r²SCAN+rVV10 gives C9H9BrN2O4 (P-1) a ΔE_hull of 242 meV per atom, an E_coh per atom of 4.89 eV per atom and a mass density of 1.87 g/cm3.
HSE predicts that palladium diffusing interstitially in bixbyite scandium oxide (Ia-3) (q = 0) has a migration barrier in all three dimensions of 0.77 eV.
r²SCAN gives orthorhombic NbGaSi (Cmcm) a rigidity modulus of 113 GPa, a Young's modulus of 274 GPa, a lateral contraction ratio ν of 0.21, a mass density of 6.85 g/cm3, a bulk modulus (K) of 158 GPa and an A^U of 0.28.
r²SCAN with HSE06 band edges predicts that hydrogen at an interstitial site (H_i) in monoclinic Nb2P4O15 (P21) has a trap level Et − Ev (+/0) of 4.35 eV and a donor ionization energy (+/0) of 0.99 eV.
r²SCAN with HSE06 band edges predicts that ZrO2 with a Sr3Ru metal gate (remark: a learned potential made the glass; doubtful) has a Schottky barrier to the valence band of 4.352 eV.
r²SCAN predicts that monoclinic Y2Au2Zn3 (C2/m) has a shortest Zn–Zn distance of 2.51 Å, a closest Au–Zn contact distance of 2.71 Å and a closest Y–Au contact distance of 2.98 Å.
HSE predicts that trigonal RbCaMn2Br8 (P-3) has a calculated Eg (one spin channel) of 5.60 eV.
r²SCAN+U gives quadruple perovskite NdCu3Ru4O12 an ωp of 2.00 eV, an RMS Fermi velocity of 2.42 ×10⁵ m/s, a resistivity–mean free path product (ρλ) of 32.5 ×10⁻¹⁶ Ω m² and a transport spin polarization Pt of -100 %.
r²SCAN gives rhombohedral Ag2GaAl4 (R-3m) a bulk elastic modulus of 93 GPa.
r²SCAN+U gives monoclinic Ca2TaMoO6 (P21/c) a mass density of 6.14 g/cm3 and an energy relative to competing phases of -35 meV per atom.
SevenNet-l3i5 (machine-learned potential) gives monoclinic ZrScRu7 (Cm) a V/N of 16.0 Å³ per atom.
HSE gives orthorhombic ZrSc5AlAs2 (Amm2) a V/N of 20.8 Å³ per atom.
r²SCAN+rVV10 gives triclinic GeV2S7 (P1) a calculated VBM–CBM gap of 0.00 eV.
GGA-PBEsol predicts that orthorhombic Pt3Pd3Ag3InGa2 (Cmm2) has a mass density of 13.27 g/cm3, a mean nearest-neighbor separation of 2.659 Å, a unit-cell parameter a of 4.149 Å, a cell parameter along the b axis of 12.41 Å, a lattice constant c of 7.204 Å and a mean bond length at the Ga site for 12-fold coordination of 2.735 Å.
r²SCAN predicts that orthorhombic Ba2Si3 (Cmcm) has a worst-axis ρ0λ of 146 ×10⁻¹⁶ Ω m².
r²SCAN gives tetragonal Al2GeSe (I-42d) a hole polaron coupling constant α of 0.41 and a Fröhlich α for electrons of 0.33.
r²SCAN+rVV10 predicts that CsTlSnS3 (P-1) has a ΔE_hull of 9 meV per atom, an E_coh per atom of 3.47 eV per atom, a mass density of 4.75 g/cm3 and a SOC-corrected formation energy of -0.805 eV per atom.
GLLB-SC predicts that orthorhombic PbPtO3 (Cmcm) has a harmonic average of the effective mass of holes over crystal directions of 0.895 m₀.
r²SCAN+U gives monoclinic HfTi3O8 (P2/c) a mass density of 5.79 g/cm3 and an energy relative to competing phases of 22 meV per atom.
r²SCAN+D3(BJ) predicts that a neutral phosphorus-on-gallium antisite (PGa) (site 7 of 8) in trigonal Ga4PAs3 (P3m1) (48-atom cell, from the pure elements) (remark: doubtful: it includes the strain energy of another functional's geometry) has a formation energy of 2.80 eV.
GGA-PBEsol gives orthorhombic Sr2CdBi2 (Cmc21) a formation energy of -0.74 eV per atom.
r²SCAN gives orthorhombic Mg3Ir8B6 (Fmmm) a D(EF) with spin-orbit interaction of 0.17 per eV per atom and a cohesive energy with SOC of 5.93 eV per atom.
HSE06 with spin–orbit coupling gives MgS0.875Se0.125/In0.75Al0.25P on Ge(110) a barrier height for holes going from MgS0.875Se0.125 to In0.75Al0.25P of -1.917 eV, a calculated band gap Eg of MgS0.875Se0.125 of 4.235 eV and a calculated band gap Eg of In0.75Al0.25P of 1.922 eV.
r²SCAN gives monoclinic Ag4Au2In (C2/m) a bare conduction-electron plasma energy Ep of 7.24 eV, a smallest eigenvalue of the unscreened plasma frequency tensor of 5.54 eV, a LSPR quality factor −ε′/ε″ (λ = 633 nm) of 1.1, a solar-weighted absorptance of an optically thick sample of 23 %, a T_lum (film thickness 10 nm) of 36 % and a hyperbolic spectral bandwidth Δ(ħω) of 0.00 eV.
r²SCAN gives tetragonal Mn2Co2NiPtAl2 (P-4m2) an orbital-resolved DOS at EF for Mn 3d (eV⁻¹ per Mn atom) of 0.19, an orbital-resolved DOS at EF for Co 3d (eV⁻¹ per Co atom) of 0.18, an orbital-resolved DOS at EF for Ni 3d (eV⁻¹ per Ni atom) of 0.10, an orbital-resolved DOS at EF for Pt 5d (eV⁻¹ per Pt atom) of 0.13 and an orbital-resolved DOS at EF for Al 3p (eV⁻¹ per Al atom) of 0.20.
r²SCAN predicts that orthorhombic Mg2Zr4Ti (Cmmm) has a ⟨V_Bader⟩(Mg) of 20.1 Å3, a ⟨V_Bader⟩(Zr) of 25.4 Å3 and a ⟨V_Bader⟩(Ti) of 18.7 Å3.
r²SCAN+rVV10 predicts that tetragonal PbLa2Sb2Te3 (001) (P4/nmm) has a surface formation energy of 0.33 J/m2.
r²SCAN with HSE06 band edges predicts that a lithium-for-strontium substitution (LiSr) in monoclinic SrCuSbOSe2 (P21/m) (in the growth that favours it most) has an E_form (EF at midgap) of 0.20 eV.
r²SCAN gives Mg17GaAl11 (Cm) an orbital-resolved DOS at EF for Ga 4s (eV⁻¹ per Ga atom) of 0.087, an orbital-resolved DOS at EF for Ga 4p (eV⁻¹ per Ga atom) of 0.31 and an orbital-resolved DOS at EF for Al 3p (eV⁻¹ per Al atom) of 0.31.
r²SCAN+rVV10 gives BeSnSb2 (I-42d) (element: Sn) a ¹¹⁹Sn ΔδIS (max − min over sites) of 0.00 mm/s and a ¹¹⁹Sn Mössbauer quadrupole splitting ΔEQ of 0.08 mm/s.
HSE predicts that BiAlS3 (P21/c) has a calculated smallest direct band-gap energy Eg,dir of 3.05 eV, a calculated energy gap including spin-orbit interaction of 2.33 eV and a calculated smallest direct gap including spin–orbit coupling (SOC) of 2.46 eV.
HSE gives tetragonal YB2 (yttrium diboride) (I4/mmm) (on the lattice of YC2) a density of states within about 0.2 eV of the Fermi energy of 0.383 states/eV per atom and a mean Fermi velocity ⟨vF⟩ of 7.028 10⁵ m/s.